Task: estimate the rigid-ion Morse (force field) result for tetragonal TiGeO<sub>4</sub> (space group I-4m2).
Answer: unit cell volume 129.5 Å³ and number of formula units Z 2

Q: What does r²SCAN give for tetragonal RbBaBi (space group P4/nmm)?
A: The unit cell volume is 322.4 Å³ and the number of atoms in the cell is 6.

Task: estimate the PBEsol result for monoclinic HfZr<sub>2</sub>N<sub>3</sub> (space group P2<sub>1</sub>/m).
Answer: unit cell volume 140.0 Å³ and number of formula units Z 2

Q: What does PBEsol give for hexagonal MnZn<sub>2</sub>Al<sub>6</sub> (space group P-62c)?
A: The unit cell volume is 260.1 Å³ and the number of atoms in the cell is 18.

Task: estimate the PET-OMAD-S (machine-learned potential) result for monoclinic Mg<sub>5</sub>CdHg<sub>2</sub>Se<sub>8</sub> (space group Cm).
Answer: unit cell volume 865.5 Å³ and number of formula units Z 2

Task: estimate the r²SCAN result for tetragonal Zr<sub>3</sub>GeO<sub>8</sub> (space group I-42m).
Answer: unit cell volume 264.2 Å³ and number of formula units Z 2

Q: What does r²SCAN give for tetragonal Nb<sub>5</sub>SnB<sub>2</sub> (space group I4/mcm)?
A: The unit cell volume (Z = 4) is 493.1 Å³.

Task: estimate the Hartree-Fock result for tetragonal HfZr<sub>2</sub>SnO<sub>8</sub> (space group P-42m).
Answer: unit cell volume (Z = 1) 134.4 Å³

Task: estimate the PBE+D3(BJ) result for MoWS2Se2 (space group P-6m2).
Answer: unit cell volume 111.2 Å³ and number of formula units Z 1

Q: What does r2SCAN+rVV10 give for ScNiSi (space group P-62m)?
A: The unit cell volume is 129.2 Å³ and the number of formula units Z is 3.

Q: What does vdW-DF-cx give for orthorhombic Ba<sub>4</sub>B<sub>11</sub>O<sub>20</sub>F (space group Cmc2<sub>1</sub>)?
A: The unit cell volume (144 atoms) is 1732 Å³ and the volume per atom is 12.03 Å³.

Task: estimate the PBEsol result for tetragonal Li<sub>2</sub>MgTa<sub>2</sub>O<sub>7</sub> (space group I4/mmm).
Answer: unit cell volume 276.8 Å³ and number of atoms in the cell 24

Q: What does EAM (force field) give for trigonal FePtNi (space group P3m1)?
A: The unit cell volume is 36.40 Å³, the number of formula units Z is 1 and the volume per atom is 12.13 Å³.

Task: estimate the r2SCAN+U result for orthorhombic TiV<sub>2</sub>O<sub>6</sub> (space group Pnnm).
Answer: unit cell volume (Z = 2) 181.1 Å³

Task: estimate the N12 result for trigonal HfZr<sub>2</sub>MoN<sub>4</sub> (space group P3m1).
Answer: unit cell volume 88.33 Å³ and number of formula units Z 1

Q: What does r²SCAN give for orthorhombic RbGdTi<sub>2</sub>O<sub>6</sub> (space group Cmc2<sub>1</sub>)?
A: The unit cell volume (Z = 4) is 494.4 Å³.

Q: What does TPSS give for cubic SiC<sub>2</sub>N<sub>4</sub> (space group Pn-3m)?
A: The unit cell volume is 296.8 Å³, the number of atoms in the cell is 14 and the volume per atom is 21.20 Å³.

Q: What does r²SCAN give for B20 PdGa?
A: The unit cell volume (Z = 4) is 118.0 Å³.

Q: What does PBE give for orthorhombic CsTlBaTe<sub>3</sub> (space group Cmcm)?
A: The unit cell volume (24 atoms) is 1144 Å³ and the volume per atom is 47.67 Å³.

Q: What does r²SCAN give for orthorhombic Y<sub>2</sub>Rh<sub>3</sub>Ga<sub>9</sub> (space group Cmcm)?
A: The unit cell volume (Z = 4) is 921.8 Å³.

Q: What does r2SCAN+rVV10 give for cubic In<sub>16</sub>CAs<sub>15</sub> (space group I-43m)?
A: The unit cell volume (64 atoms) is 1739 Å³.

Task: estimate the PBEsol result for CsMn2P2 (space group I4/mmm) (remark: doubtful: the run may have ended in a false, metastable or unconverged electronic or spin state).
Answer: unit cell volume 203.5 Å³ and number of atoms in the cell 10

Task: estimate the r²SCAN result for hexagonal Cs<sub>2</sub>HgSn (space group P-62m).
Answer: unit cell volume (12 atoms) 609.1 Å³

Task: estimate the mBEEF result for tetragonal Hf<sub>2</sub>Cu<sub>2</sub>AlSiAs<sub>2</sub> (space group P-4m2).
Answer: unit cell volume 125.0 Å³ and number of formula units Z 1